Calculated properties

Within r²SCAN, interstitial vanadium diffusion in zinc-blende GaAs (q = +2, unpaired electrons: 3) is found to have an Em (3D) of 1.44 eV.

Within r2SCAN+U+rVV10 on a learned potential's paths, chlorine vacancy hopping in CdCl2-type NiCl₂ (ion charge: -1, path: the easiest) is found to have a migration barrier of 1.17 eV.

Pd migration by the interstitial mechanism in AlN (wurtzite, charge 0) was studied in HSE06 (remark: this method missed its lab check), where its hopping barrier within the (0 0 1) plane equals 1.09 eV.

Zinc-vacancy-assisted migration of zinc-site sodium in wurtzite ZnO (q = -3) was studied in HSE06 (remark: The guest and the vacancy have formal charges of one sign, so they may repel, and be kept together only by the definition; this method missed its lab check), where its hopping barrier within the (0 0 1) plane equals 1.25 eV.